First-principles data

Compound  Method  Remark  Electronic permittivity of the film along the normal
Zr3GeO8 (101) (I-42m) on Ag (111) (Fm-3m)  r2SCAN+rVV10  this method missed its lab check  4.86